| Crystal | Space group | System | Theory | Remark | Result |
|---|---|---|---|---|---|
| Re₂La₃O₉ | P1̄ | - | r²SCAN | - | mean electron effective mass 3.60 m_e |
| La3Au3Bi4 | I-43d | (211) surface, ending in Bi over La, from the bulk band edges | HSE | - | surface ionization energy 4.19 eV |
| Pd₈Ge₂Te | C2/m | - | r²SCAN | - | absorption of a small sphere in water (400 to 700 nm) 19 μm²/μm³; absorption of a small sphere in water (700 to 1350 nm) 5.8 μm²/μm³ |
| K3Ac2BiO6 | C2/m | - | r²SCAN | - | volume 19.1 Å³/atom |
| amorphous HfSiO4 | - | As on Hf's site, mean over sites | HSE | this method missed its lab check; a learned potential made the glass | vertical level above valence band (charge +1 to 0) 5.18 eV; vertical level below conduction band (charge +1 to 0) 0.78 eV; vertical level above valence band (charge 0 to +1) 0.36 eV; vertical level below conduction band (charge 0 to +1) 5.58 eV; vertical level above valence band (charge 0 to -1) 3.71 eV; vertical level below conduction band (charge 0 to -1) 2.23 eV |
| HgCu₄Ce | F4̄3m | - | r²SCAN | - | formation energy -0.18 eV/atom |
| amorphous Zr72Si28 oxide | - | - | r2SCAN+rVV10 | a learned potential made the glass | electronic dielectric constant 3.97; static dielectric constant 17.2 |
| Ba₃Si₄Se | Pnma | - | r²SCAN | - | volume 31.8 Å³/atom |
| BaPuO₈Te₂ | C2/m | - | r2SCAN+rVV10 | - | sizes of spin moments (with spin-orbit coupling, Pu) 1.57 μB; net spin moment (with spin-orbit coupling) 1.89 μB per formula unit |
| ZnMg₂SeS₂ | Cmc2₁ | S vacancy | r2SCAN with HSE06 band edges | - | transition level above valence band (+2/0) 1.90 eV; transition level below conduction band (+2/0) 1.91 eV; transition level above valence band (0/-1) 3.70 eV; transition level below conduction band (0/-1) 0.11 eV |
| BiLuO₄ | C2/c | - | r²SCAN | - | mean electron effective mass 0.32 m_e |
| La₂Si₂O₇(001) with a BaAl₂O₄(0001) overlayer | - | - | r2SCAN+rVV10 | - | work of separation 2.00 J/m²; shortest distance across 1.75 Å; interface dipole -0.18 eV |
| ScLaGe₃ | P6₃/mmc | - | r²SCAN | - | spin polarisation at Fermi level -18 % |
| Zr2Ir2Ga | C2/c | - | r²SCAN | - | plasma frequency 3.24 eV; rms Fermi velocity 3.20 ×10⁵ m/s; resistivity times mean free path 16.3 ×10⁻¹⁶ Ω m²; lowest plasma frequency 2.44 eV; highest plasma frequency 4.07 eV; resistivity times mean free path along best axis 11.2 ×10⁻¹⁶ Ω m² |
| marinite Li₂CoS₂O₈ | - | at 600 kelvin | r2SCAN+U | - | lattice thermal conductivity (a) 1.9 W/(m K); lattice thermal conductivity (b) 1.5 W/(m K); lattice thermal conductivity (c) 1.9 W/(m K) |
| Al₅Sb₃Se₃ | Pmm2 | - | r2SCAN+rVV10 | - | nearest neighbours (Al–Se) 2.32 Å; nearest neighbours (Al–Sb) 2.62 Å |